First-principles data

ZrCuTlTe₂Se [Cmcm] by r2SCAN+rVV10 → principal EFG component Vzz at the Zr site -3.13 ×10²¹ V/m², ηQ(Zr) 0.06, Zr quadrupolar coupling magnitude 13.3 MHz, highest nuclear quadrupole resonance frequency of zirconium 4.00 MHz, principal EFG component Vzz at the Te site 8.23 ×10²¹ V/m², ηQ(Te) 0.06
Li3Mg(CO3)(PO4) [P21] by r²SCAN → principal EFG component Vzz at the Mg site -1.41 ×10²¹ V/m², ηQ(Mg) 0.75, Mg quadrupolar coupling magnitude 6.80 MHz, highest nuclear quadrupole resonance frequency of magnesium 1.87 MHz, principal EFG component Vzz at the C site 2.97 ×10²¹ V/m², ηQ(C) 0.09
CsAgCdCl₄ (cesium silver cadmium chloride) [P2₁/m] by r2SCAN+rVV10 → principal EFG component Vzz at the Cs site -2.46 ×10²¹ V/m², ηQ(Cs) 0.21, Cs quadrupolar coupling magnitude 0.204 MHz, highest nuclear quadrupole resonance frequency of cesium 0.044 MHz, principal EFG component Vzz at the Ag site 3.94 ×10²¹ V/m², ηQ(Ag) 0.70
Ca₂Ni₂Zn₁₅ intermetallic [R3̄m] by r²SCAN → principal EFG component Vzz at the Ca site -0.18 ×10²¹ V/m², ηQ(Ca) 0.00, Ca quadrupolar coupling magnitude 0.179 MHz, highest nuclear quadrupole resonance frequency of calcium 0.038 MHz, principal EFG component Vzz at the Ni site -1.45 ×10²¹ V/m², ηQ(Ni) 0.00
Pd2Pt8Ga [C2/m] by r²SCAN → principal EFG component Vzz at the Pd site 1.55 ×10²¹ V/m², ηQ(Pd) 0.26, Pd quadrupolar coupling magnitude 24.7 MHz, highest nuclear quadrupole resonance frequency of palladium 7.32 MHz, principal EFG component Vzz at the Ga site -2.21 ×10²¹ V/m², ηQ(Ga) 0.32
Ag₂LaGeSi [I4mm] by r²SCAN → principal EFG component Vzz at the La site 3.97 ×10²¹ V/m², ηQ(La) 0.00, La quadrupolar coupling magnitude 19.8 MHz, highest nuclear quadrupole resonance frequency of lanthanum 4.23 MHz, principal EFG component Vzz at the Ag site -3.53 ×10²¹ V/m², ηQ(Ag) 0.57
AuAg₂SbTe₄ [P2/m] by r2SCAN+rVV10 → principal EFG component Vzz at the Sb site 1.51 ×10²¹ V/m², ηQ(Sb) 0.39, Sb quadrupolar coupling magnitude 19.8 MHz, highest nuclear quadrupole resonance frequency of antimony 5.77 MHz
TiNbZn intermetallic [P4/nmm] by r²SCAN → principal EFG component Vzz at the Ti site 1.46 ×10²¹ V/m², ηQ(Ti) 0.00, Ti quadrupolar coupling magnitude 8.71 MHz, highest nuclear quadrupole resonance frequency of titanium 1.87 MHz, principal EFG component Vzz at the Nb site 3.97 ×10²¹ V/m², ηQ(Nb) 0.00